DFT results

## Ti2Pr2O7 [Fd-3m]
HSE results
unit-cell volume: 1108 Å³
number of atoms in the cell: 88